First-principles data

a-Te-Sb-Se-Ge (18 at.% Sb, 17 at.% Se and 14 at.% Ge, balance Te) / r2SCAN+rVV10 (remark: a learned potential made the glass; this method failed its lab check; its conductivities tend to be low) / Allen-Feldman thermal conductivity at 100 K 0.127 W m⁻¹ K⁻¹ / Allen-Feldman thermal conductivity at 150 K 0.132 W m⁻¹ K⁻¹ / Allen-Feldman thermal conductivity at 200 K 0.133 W m⁻¹ K⁻¹ / Allen-Feldman thermal conductivity at 250 K 0.134 W m⁻¹ K⁻¹ / Allen-Feldman thermal conductivity at 400 K 0.135 W m⁻¹ K⁻¹ / Allen-Feldman thermal conductivity at 500 K 0.135 W m⁻¹ K⁻¹
a-B<sub>3</sub>N<sub>2</sub> (density 2.518 g/cm³) / r2SCAN+rVV10 (remark: a learned potential made the glass; this method failed its lab check; its conductivities tend to be low) / Allen-Feldman thermal conductivity at 100 K 0.452 W m⁻¹ K⁻¹ / Allen-Feldman thermal conductivity at 150 K 0.814 W m⁻¹ K⁻¹ / Allen-Feldman thermal conductivity at 200 K 1.16 W m⁻¹ K⁻¹ / Allen-Feldman thermal conductivity at 250 K 1.47 W m⁻¹ K⁻¹ / Allen-Feldman thermal conductivity at 400 K 2.11 W m⁻¹ K⁻¹ / Allen-Feldman thermal conductivity at 500 K 2.36 W m⁻¹ K⁻¹
amorphous Si75Na25 oxide / r2SCAN+rVV10 (remark: a learned potential made the glass; this method failed its lab check; its conductivities tend to be low) / Allen-Feldman thermal conductivity at 100 K 0.457 W m⁻¹ K⁻¹ / Allen-Feldman thermal conductivity at 150 K 0.624 W m⁻¹ K⁻¹ / Allen-Feldman thermal conductivity at 200 K 0.737 W m⁻¹ K⁻¹ / Allen-Feldman thermal conductivity at 250 K 0.819 W m⁻¹ K⁻¹ / Allen-Feldman thermal conductivity at 400 K 0.966 W m⁻¹ K⁻¹ / Allen-Feldman thermal conductivity at 500 K 1.02 W m⁻¹ K⁻¹
a-ZTO (Sn:Zn = 76:24) / r2SCAN+rVV10 (remark: a learned potential made the glass; this method failed its lab check; its conductivities tend to be low) / Allen-Feldman thermal conductivity at 600 K 0.929 W m⁻¹ K⁻¹
a-Hf-Ba-O (cation ratio Hf:Ba = 89:11) / r2SCAN+rVV10 (remark: a learned potential made the glass; this method failed its lab check; its conductivities tend to be low) / Allen-Feldman thermal conductivity at 100 K 0.377 W m⁻¹ K⁻¹ / Allen-Feldman thermal conductivity at 150 K 0.511 W m⁻¹ K⁻¹ / Allen-Feldman thermal conductivity at 200 K 0.613 W m⁻¹ K⁻¹ / Allen-Feldman thermal conductivity at 250 K 0.689 W m⁻¹ K⁻¹ / Allen-Feldman thermal conductivity at 400 K 0.810 W m⁻¹ K⁻¹ / Allen-Feldman thermal conductivity at 500 K 0.848 W m⁻¹ K⁻¹
a-Hf-Mg-O (cation ratio Hf:Mg = 84:16) / r2SCAN+rVV10 (remark: a learned potential made the glass; this method failed its lab check; its conductivities tend to be low) / Allen-Feldman thermal conductivity at 100 K 0.407 W m⁻¹ K⁻¹ / Allen-Feldman thermal conductivity at 150 K 0.567 W m⁻¹ K⁻¹ / Allen-Feldman thermal conductivity at 200 K 0.691 W m⁻¹ K⁻¹ / Allen-Feldman thermal conductivity at 250 K 0.781 W m⁻¹ K⁻¹ / Allen-Feldman thermal conductivity at 400 K 0.928 W m⁻¹ K⁻¹ / Allen-Feldman thermal conductivity at 500 K 0.973 W m⁻¹ K⁻¹
amorphous silicon aluminum oxide (Si<sub>0.71</sub>Al<sub>0.29</sub>O<sub>1.855</sub>) / r2SCAN+rVV10 (remark: a learned potential made the glass; this method failed its lab check; its conductivities tend to be low) / Allen-Feldman thermal conductivity at 600 K 1.13 W m⁻¹ K⁻¹
a-C:H (35 at.% H, density 1.858 g/cm³) / r2SCAN+rVV10 (remark: a learned potential made the glass; this method failed its lab check; its conductivities tend to be low) / Allen-Feldman thermal conductivity at 600 K 1.48 W m⁻¹ K⁻¹